When SrMgCu₂ (R3m) is calculated with optPBE-vdW, the conventional cell volume (hexagonal axes, Z = 3) is 287.1 Å³.